With r2SCAN, we obtain for Sc2CoAl8 [P4/mmm] a volume of the unit cell of 180.0 Å³ and a number of atoms in the cell of 11. With rVV10, we obtain for trigonal TaWSn2S8 [P3m1] a volume of the unit cell (12 atoms) of 254.1 Å³. Calculations on orthorhombic Y2NiRuZn [Imm2] with r2SCAN yield a volume of the unit cell of 190.9 Å³ and a number of formula units Z of 2. With r2SCAN, we obtain for tetragonal CaHfZrIr2 [I-4m2] a volume of the unit cell of 221.6 Å³ and a number of atoms in the cell of 10.